We ran DFT (PBEsol) on MnO6Sr2W [P2_1/c] (remark: not the ground state) and found that its unit cell volume (Z = 2) is 251.9 Å³.
When Al7As9BFeO36 [C2] is calculated with r²SCAN+U, the unit cell volume (Z = 2) is 1448 Å³.